First-principles data

shandite Rh3Tl2S2 / r2SCAN / shear modulus 44.4 GPa / Young's modulus 115 GPa / Poisson ratio 0.30 / density 9.87 g/cm³ / hydrostatic bulk modulus 92.6 GPa / universal anisotropy index 0.26